DFT results

Crystal & Space group & Functional & Result \\
\hline
Cr1 Cs1 Na2 S4 & I-42m & r2SCAN+rVV10 & net moment 0.00 μB/atom \\
LiAgPuBr6 & P-31c & r2SCAN+rVV10 shifted to the HSE06 gap & calculated onset above band gap 0.11 eV; onset of direct absorption at 10 per μm 1.96 eV; direct absorption at 589 nm 13 per μm; efficiency of an ideal solar cell 0.5 μm thick by direct absorption 27.7 % \\
Ag2 As4 Cd2 La1 Sc1 & P3m1 & PET-OMAD-S (machine-learned potential) & shear modulus (Hill average) 22.81 GPa; Young's modulus (Hill average) 62.01 GPa; elastic constant C11 117.2 GPa; elastic constant C12 56.08 GPa; elastic constant C13 52.84 GPa; elastic constant C33 105.6 GPa \\
Fe9 La1 Sc2 & R-3m & DFT (r2SCAN) & site moments (La) -0.31 μB; site moments (Sc) -0.70 μB \\